Computed values

HNi3Ta4 (space group Amm2) | r2SCAN meta-GGA | total spin moment: 0.00 μB/formula unit
Sr3ZnRhO6 (space group R-3c) | r2SCAN meta-GGA | total spin moment: 1.00 μB/formula unit
BrGa2La2 (space group P6_3/mmc) | r2SCAN+rVV10 | total spin moment: 0.00 μB/formula unit
NaPb2BiSe4 (space group C2/m) | r2SCAN+rVV10 | total spin moment: 0.00 μB/formula unit